Calculated properties

crystal	space group	system	functional	remark	result
cubic In2 Ir1 Li1	Fm-3m, #225	-	LDA	-	density of states within about 0.2 eV of the Fermi level 0.347 states/eV per atom; mean Fermi velocity 9.325 10⁵ m/s; shear modulus (Hill average) 45.19 GPa; Young's modulus (Hill average) 121.6 GPa; elastic constant C11 156.1 GPa; elastic constant C12 119.0 GPa
tetragonal Al1 Nb1 Ru2	P4/mmm, #123	-	PBE+SOC	-	density of states within about 0.2 eV of the Fermi level 0.307 states/eV per atom; mean Fermi velocity 4.428 10⁵ m/s
tetragonal Al2 As1 Ga1 N2	I-4m2, #119	(100) facet, 5.1 Å thick layer	LDA	-	density of states within about 0.2 eV of the Fermi level 0.154 states/eV per atom
BaSi	Cmcm	-	r²SCAN	-	density of states within about 0.2 eV of the Fermi level 0.232 states/eV per atom; mean Fermi velocity 3.068 10⁵ m/s; Drude plasma energy (mean over directions) 1.670 eV; resistivity times mean free path, ρλ (mean over directions) 77.26 10⁻¹⁶ Ω m²
MnFeNi6	P4/mmm	+0.5% biaxial strain in the (001) plane	PBE	-	density of states within about 0.2 eV of the Fermi level 0.718 states/eV per atom; spin polarisation near the Fermi level -35.60 %; largest spin moment on one atom 3.201 μB; energy relative to the unstrained cell 0.455 meV/atom; mean in-plane stress, positive in tension 1.235 GPa
Hf2Ge	I4/mcm	-	PBE	-	density of states within about 0.2 eV of the Fermi level 0.396 states/eV per atom
cubic Al1 Au2 Hf1	Fm-3m, #225	-	TPSS	-	density of states within about 0.2 eV of the Fermi level 0.303 states/eV per atom
cubic In1 Se1	Fm-3m, #225	in the InTe lattice	PBEsol+D3	-	density of states within about 0.2 eV of the Fermi level 0.580 states/eV per atom; mean Fermi velocity 7.362 10⁵ m/s
tetragonal Ba1 Ca1 S6 W2	P4/mmm, #123	-	PBE	doubtful	density of states within about 0.2 eV of the Fermi level 0.346 states/eV per atom
hexagonal Ir1 Ru1	P-6m2, #187	(11-20) facet, 5.4 Å thick layer	PBEsol	-	density of states within about 0.2 eV of the Fermi level 1.590 states/eV per atom
LaCo2B2	I4/mmm	-	optB88-vdW	-	density of states within about 0.2 eV of the Fermi level 0.442 states/eV per atom
TiAl2	Cmmm	+1.5% biaxial strain in the (001) plane	r²SCAN	-	density of states within about 0.2 eV of the Fermi level 0.421 states/eV per atom